DFT results

We ran PBEsol on V2Rh in #227 (cell parameters taken from Fe2Rh) and found that its lowest ω_opt(Γ) (< 0 if imaginary) is 166.5 1/cm.
When Y2TiGaN in #123 is calculated with r2SCAN, the Y 4d PDOS per atom integrated over occupied states is 1.9, the occupied Y 4d band centre relative to EF is -2.31 eV, the Ti 3d PDOS per atom integrated over occupied states is 2.6, the occupied Ti 3d band centre relative to EF is -1.73 eV, the Ga 4s PDOS per atom integrated over occupied states is 1.2 and the occupied Ga 4s band centre relative to EF is -6.33 eV.
We ran r2SCAN on TlV5Se8 in #8 and found that its width of the fully spin-polarized energy window below the VBM is 0.49 eV and its spin splitting between the conduction band edges is 0.49 eV.
When Sc2MgHf in P4/mmm is calculated with r2SCAN, the N(EF) with SOC is 0.88 per eV per atom and the atomization energy per atom with SOC is 3.96 eV/atom.